DFT results

Calculations on Th2NpO6 (P-3m1) with harmonic phonons (r²SCAN+U, with PBEsol+U's Born charges) yield a first phononic bandgap edge ratio f_upper/f_lower from r2SCAN+U (1 when there is no gap) of 1.08, a zero-point vibrational energy (ZPVE) calculated with r2SCAN+U of 55.5 meV per atom, a lattice vibrational entropy at 298 K from r²SCAN+U harmonic phonons of 202.5 J/(mol K) and a CV at 298 K (harmonic, r²SCAN+U) of 184.5 J/(mol K).
Calculations on Nb2CrRu (Fm-3m, #225) with r2SCAN yield a frequency of the lowest Γ-point optical mode (negative values denote imaginary frequencies) of 211.0 cm^-1, an average linear thermal expansion coefficient at 300 K of 5.700 10⁻⁶/K, a Grüneisen parameter at 300 K of 1.622, a constant-pressure heat capacity (Cp) at 300 K of 93.76 J/(mol K) and a S(298.15 K) of 111.20 J/(mol K).